[GGA-PBEsol] Mo₂Ga [I4/mmm]: cell volume V (Z = 2) = 90.07 Å³
[rev-vdW-DF2] MoReTe₄ [P6̄m2]: cell volume (6 atoms) = 153.3 Å³